Calculated properties

[DFT (r2SCAN)] A15 SnTa3, +2% biaxial strain in the (110) plane: calculated energy gap = 0.00 eV [experiment: unstrained SnTa3 (A15, Pm-3n): band gap 0 eV (a metal, no gap)]
[hybrid DFT (HSE06)] B2GaInSb4 in Amm2 (remark: without LO-TO splitting): maximum zone-center phonon frequency (no LO-TO splitting) = 530 cm-1
[DFT (r2SCAN)] Al6Cu6La in Immm: D(EF) = 0.25 per eV per atom
[DFT (r2SCAN)] N4Th3 in R-3m: minimum Th–N interatomic distance = 2.31 Å
[r2SCAN+rVV10] LiPoTl in P4/nmm: electric field gradient Vzz at Li = 0.027 ×10²¹ V/m², asymmetry parameter η of the Li EFG tensor = 0.00, absolute value of the nuclear quadrupole coupling constant of lithium = 0.026 MHz, highest ν_NQR(Li) = 0.013 MHz, electric field gradient Vzz at Tl = -3.00 ×10²¹ V/m², asymmetry parameter η of the Tl EFG tensor = 0.00
[hybrid DFT (HSE06)] non-crystalline SiO2, N_i, mean over sites (remark: this method failed its lab check; a learned potential made the glass; HSE06 spreads holes too much in silica): effective correlation energy U for charge state 0 = 2.56 eV, effective correlation energy U for charge state -1 = 1.17 eV
[DFT (r2SCAN)] Al6MoW2 in C222, at 6 GPa: near-Fermi-level density of states (DOS, window half-width ≈ 0.2 eV) = 0.640 states/eV per atom
[r2SCAN + SOC] Ge3Sr5 in I4/mcm, electrons as charge carriers (remark: The undoped crystal's own electrons and holes change the coefficient by 10 μV/K or more up to 10²⁰ per cm³ at 300 K, up to 10²¹ at 600 K and up to 10²¹ at 900 K, and the second set's often at heavier doping and lower temperature too. Those values, of which some even have their sign reversed, hang on the overlap, and on giving electrons and holes the same relaxation time. r2SCAN can close a real gap. HSE06 gives these bands no gap): peak thermoelectric power factor per relaxation time at 300 K = 2.7 ×10¹⁰ W/(m K² s), peak thermoelectric power factor per relaxation time at 600 K = 6.0 ×10¹⁰ W/(m K² s), peak thermoelectric power factor per relaxation time at 900 K = 7.4 ×10¹⁰ W/(m K² s)
[hybrid DFT (HSE06)] MgPt2SrTi in I-4m2: near-Fermi-level density of states (DOS, window half-width ≈ 0.4 eV) = 0.613 states/eV per atom
[r2SCAN+rVV10] zinc-blende BN (100) on a ZnP2 (001) substrate: ideal work of separation (W_sep) = 1.41 J m-2, shortest nearest-neighbour distance across the interface = 1.66 Å, interface dipole potential = 2.71 eV
[DFT (r2SCAN)] Cr6GaSi in Pm-3: Cr 3d PDOS per atom integrated over occupied states = 5.2, occupied Cr 3d band center relative to the Fermi level = -2.35 eV, Ga 4s PDOS per atom integrated over occupied states = 1.1, occupied Ga 4s band center relative to the Fermi level = -7.89 eV, Ga 4p PDOS per atom integrated over occupied states = 2.6, occupied Ga 4p band center relative to the Fermi level = -3.49 eV
[DFT (r2SCAN)] Ba2NbO6Sm in Fm-3m: average Ba Bader charge = 1.59 e, average Sm Bader charge = 2.15 e, average Nb Bader charge = 2.88 e, average O Bader charge = -1.37 e